compound & symmetry & case & method & result \\
\hline
ordered Ge$_{0.5}$Si$_{0.5}$C & P-6m2 & - & PET-OMAD-S+D3(BJ) (machine-learned potential) & direction-averaged lattice contribution to the thermal conductivity at 300 K 41.76 W m⁻¹ K⁻¹; κ$_{lat}$ ⊥ c at 300 K 61.04 W m⁻¹ K⁻¹; lattice thermal conductivity parallel to c (300 K) 3.221 W m⁻¹ K⁻¹; directionally averaged lattice thermal conductivity at 300 K without isotope scattering 44.35 W m⁻¹ K⁻¹ \\
MoN2 & P-6m2 & at 5 GPa & PET-MAD-S 1.6 (machine-learned potential) & direction-averaged lattice contribution to the thermal conductivity at 300 K 214.9 W m⁻¹ K⁻¹; κ$_{lat}$ ⊥ c at 300 K 209.8 W m⁻¹ K⁻¹; lattice thermal conductivity parallel to c (300 K) 225.2 W m⁻¹ K⁻¹; directionally averaged lattice thermal conductivity at 300 K without isotope scattering 298.6 W m⁻¹ K⁻¹ \\
Zn$_{2}$MgS$_{2}$Se & I-4m2 & +1.5% shear strain between [110] and [001] & PET-MAD-S 1.6 (machine-learned potential) & direction-averaged lattice contribution to the thermal conductivity at 300 K 13.36 W m⁻¹ K⁻¹; κ$_{lat}$ ⊥ c at 300 K 14.64 W m⁻¹ K⁻¹; directionally averaged lattice thermal conductivity at 300 K without isotope scattering 13.89 W m⁻¹ K⁻¹ \\
Al$_{2}$GaNP$_{2}$ & Imm2 & at 6 GPa & PET-OMAD-S+D3(BJ) (machine-learned potential) & direction-averaged lattice contribution to the thermal conductivity at 300 K 31.93 W m⁻¹ K⁻¹; directionally averaged lattice thermal conductivity at 300 K without isotope scattering 32.55 W m⁻¹ K⁻¹ \\